Formula, Space group, Theory, Result
Na3CeTi2Se6, C2/m, r2SCAN meta-GGA, calculated band gap 0.00 eV
monoclinic Pa2Br8Cl, "C2/m, No. 12", r²SCAN+rVV10, volume 34.4 Å³/atom
tetragonal CuAgZnGa, "P4mm, No. 99", r2SCAN meta-GGA, mean Bader charge (Cu) -0.18 e; mean Bader charge (Ag) -0.17 e; mean Bader charge (Zn) 0.22 e; mean Bader charge (Ga) 0.14 e
tetragonal Cs5P5Se12, "P-4, No. 81", r²SCAN+rVV10, formation energy -0.75 eV/atom